First-principles data

PbZrO3(001) [Pbam] on a MgO(100) [Fm-3m] substrate by r²SCAN+rVV10 => interfacial work of separation 2.01 J/m², closest atomic contact across the interface 2.09 Å, potential step due to the interface dipole -0.00240 eV
Ga2O3(100) [C2/m] on a CsPbBr3(100) [Pm-3m] substrate by r²SCAN+rVV10 => interfacial work of separation 0.464 J/m², closest atomic contact across the interface 2.91 Å, potential step due to the interface dipole 0.338 eV
NaCl(100) [Fm-3m] on a TlI(111) [Cmcm] substrate by r²SCAN+rVV10 => interfacial work of separation 0.208 J/m², closest atomic contact across the interface 3.30 Å, potential step due to the interface dipole -0.0974 eV
TiN(001) on NaF(001) (rock salt structure) by r²SCAN+rVV10 (remark: this method failed a lab check: a work of adhesion's change between two substrates) => interfacial work of separation 0.33 J/m², work of adhesion W_ad (at most 2γ_metal) 0.33 J/m², contact angle (CA) 144 degrees
Pm-3m YPd3(110) on I41md NbP(101) by r²SCAN+rVV10 => interfacial work of separation 3.22 J/m², closest atomic contact across the interface 2.20 Å, work function of the film minus that of the substrate -0.02 eV
CuAu3(111) [Pm-3m] on a GaSe(0001) [P-6m2] substrate by r²SCAN+rVV10 (remark: this method failed a lab check: work of separation) => interfacial work of separation 0.53 J/m²
P63/mmc AgCoO2(0001) on R3m MoS2(0001) by r²SCAN+rVV10 => interfacial work of separation 1.20 J/m², closest atomic contact across the interface 2.29 Å, potential step due to the interface dipole -0.60 eV
Co2FeAl(110) [Fm-3m] on a PbZrO3(001) [Pbam] substrate by r²SCAN+rVV10 (remark: this method failed a lab check: work of separation) => interfacial work of separation 1.37 J/m²
HfSe2(0001) [P-3m1] on a BaZnO2(10-10) [P3121] substrate by r²SCAN+rVV10 => interfacial work of separation 0.37 J/m², closest atomic contact across the interface 2.57 Å, potential step due to the interface dipole -0.23 eV
Fm-3m Rh2P(111) on Cccm SrGa2Te4(110), fit 2 by r²SCAN+rVV10 (remark: this method failed a lab check: work of separation) => interfacial work of separation 1.30 J/m²
NaCl(100) [Fm-3m] on a ZnIn2Te4(001) [I-4] substrate, coincidence cell 2 by r²SCAN+rVV10 => interfacial work of separation 0.209 J/m², closest atomic contact across the interface 2.71 Å, potential step due to the interface dipole -0.846 eV
MgAl2Se4(0001) [R-3m] on a SrWO4(101) [I41/a] substrate by r²SCAN+rVV10 => interfacial work of separation 0.26 J/m², closest atomic contact across the interface 3.20 Å, potential step due to the interface dipole 0.14 eV
VB(101) covered by Ti(0001) by r²SCAN+rVV10 (remark: this method failed its lab check) => interfacial work of separation 4.87 J/m², work of adhesion W_ad (at most 2γ_metal) 4.81 J/m², contact angle (CA) 0 degrees
Sn(110) [I41/amd] on a Ni3Sn4(20-1) [C2/m] substrate, coincidence cell 4 by r²SCAN+rVV10 => interfacial work of separation 1.99 J/m², closest atomic contact across the interface 2.50 Å, work function of the film minus that of the substrate 0.107 eV
P42/mnm IrO2(110) on Fm-3m TiN(100) by r²SCAN+rVV10 => interfacial work of separation 2.48 J/m², closest atomic contact across the interface 1.89 Å, work function of the film minus that of the substrate 3.23 eV
P4/mmm SrNb4O6(001) on Im-3m V(100) by r²SCAN+rVV10 => interfacial work of separation 3.66 J/m², closest atomic contact across the interface 1.95 Å, work function of the film minus that of the substrate -0.695 eV